With r²SCAN, we obtain for Fe₃Ga₂ (R3̄m) a mean Bader charge on iron atoms of -0.02 e and a mean Bader charge on gallium atoms of 0.04 e. With r2SCAN+rVV10, we obtain for KSr2LaSe4 (P2/m) a mean Bader charge on potassium atoms of 0.77 e, a mean Bader charge on strontium atoms of 1.51 e, a mean Bader charge on lanthanum atoms of 1.87 e and a mean Bader charge on selenium atoms of -1.41 e.